Ba₂PdSr₃ (Immm) was studied in DFT-r2SCAN, where its E_coh per atom equals 2.48 eV/atom and its density equals 3.49 g/cm^3.
ordered Ba₀.₀₆₂₅Sr₀.₈₇₅Ca₀.₀₆₂₅ (P4/mmm) was studied in DFT-r2SCAN, where its E_coh per atom equals 1.81 eV/atom and its density equals 2.63 g/cm^3.
Within AFQMC, CaO₂Zn (P4̄m2) is found to have an E_coh per atom of 4.467 eV/atom.
SrLaInS4 (Pnma) was studied in r²SCAN+rVV10, where its E_coh per atom equals 4.90 eV/atom.
Ca₃CeNp₂P₆ (C2/m) was studied in DFT-r2SCAN, where its E_coh per atom equals 4.72 eV/atom, its density equals 5.25 g/cm^3 and its formation energy per atom including spin-orbit coupling equals -1.443 eV/atom.
Within DFT-r2SCAN, Mn2FeN2 (I4/mmm) is found to have an E_coh per atom of 4.60 eV/atom and a density of 6.26 g/cm^3.
Within r²SCAN+rVV10, CsCePo2 (R-3m) is found to have an E_coh per atom of 3.93 eV/atom and a density of 6.43 g/cm^3.
CCaLa (C2/m) was studied in DFT-r2SCAN, where its E_coh per atom equals 4.73 eV/atom and its density equals 3.36 g/cm^3.
Within r²SCAN+rVV10, Ba₆IrRh (C2/m) is found to have an E_coh per atom of 3.51 eV/atom, a density of 4.96 g/cm^3 and a formation energy per atom including spin-orbit coupling of -0.149 eV/atom.
Within DFT-r2SCAN, LiBa3Pu2O9 (Cm) is found to have an E_coh per atom of 5.61 eV/atom, a density of 7.53 g/cm^3 and a formation energy per atom including spin-orbit coupling of -3.021 eV/atom.